[PET-OMat-S (machine-learned potential)] Au8In (I4/mmm, #139): volume of the unit cell (Z = 2) = 330.2 Å³, volume per atom = 18.35 Å³
[rev-vdW-DF2] Ti2CCl2 (R-3m, #166): unit-cell volume (hexagonal axes, Z = 3) = 231.3 Å³